Simulation summary

orthorhombic Cs$_2$AgBr$_2$F$_2$ (Cmce, orthorhombic); r2SCAN+rVV10; maximum spin moment within an atomic sphere 0.43 μB; energy difference E$_{non}$-AM − E$_{AM}$ between the most stable non-altermagnetic and altermagnetic orders -7.9 meV per magnetic atom
rhombohedral Ti$_4$GeTe$_8$ (R3m, rhombohedral); r2SCAN+rVV10; maximum spin moment within an atomic sphere 0.81 μB; energy difference E$_{non}$-AM − E$_{AM}$ between the most stable non-altermagnetic and altermagnetic orders -43 meV per magnetic atom
monoclinic FeSb$_3$(PO$_4$)$_4$ (Pm, monoclinic); r2SCAN+U; maximum spin moment within an atomic sphere 3.91 μB
monoclinic GdAt$_2$Cl (C2/m, monoclinic); r2SCAN+rVV10; maximum spin moment within an atomic sphere 6.96 μB
monoclinic CsAuPuTe$_3$ (P2$_1$/m, monoclinic); r2SCAN+rVV10; maximum spin moment within an atomic sphere 4.61 μB
tetragonal WFe$_3$Pd$_{12}$ (P4/mmm, tetragonal); r²SCAN; maximum spin moment within an atomic sphere 3.65 μB
Ta3Fe7NiPt (P3m1); r²SCAN; maximum spin moment within an atomic sphere 2.55 μB
monoclinic Cr$_2$Ni$_6$Pt (C2/m, monoclinic); r²SCAN; maximum spin moment within an atomic sphere 2.53 μB
orthorhombic CrP$_2$F (Cmcm, orthorhombic); r²SCAN; maximum spin moment within an atomic sphere 3.12 μB; energy difference E$_{non}$-AM − E$_{AM}$ between the most stable non-altermagnetic and altermagnetic orders -94 meV per magnetic atom
orthorhombic Ti$_3$Pt$_2$Zn$_2$ (Cmmm, orthorhombic); r²SCAN; maximum spin moment within an atomic sphere 0.72 μB
monoclinic Sr$_3$Ce$_2$ThBi$_6$ (C2/m, monoclinic); r2SCAN+rVV10; maximum spin moment within an atomic sphere 0.71 μB
hexagonal Sc$_4$ZnC$_2$Bi (P$\bar{6}$m2, hexagonal); r²SCAN; maximum spin moment within an atomic sphere 0.17 μB
monoclinic Ti$_8$Co$_2$Bi (C2/m, monoclinic); r²SCAN; maximum spin moment within an atomic sphere 0.63 μB
monoclinic YCoC$_2$ (Cc, monoclinic); r²SCAN; maximum spin moment within an atomic sphere 0.30 μB
orthorhombic V$_{11}$Cr (Cmmm, orthorhombic); r²SCAN; maximum spin moment within an atomic sphere 1.69 μB
CaCoHf2N4 (Cmcm, #63); r²SCAN; maximum spin moment within an atomic sphere 1.85 μB